Calculated properties

| compound | space group | theory | result |
|---|---|---|---|
| BaAlAu2Zn | I-4m2 | r2SCAN | unit cell volume (Z = 2) 230.5 Å³ |
| Pb2Hg3Se2Te3 | C2/m | PBEsol | unit cell volume (20 atoms) 554.5 Å³; volume per atom 27.73 Å³ |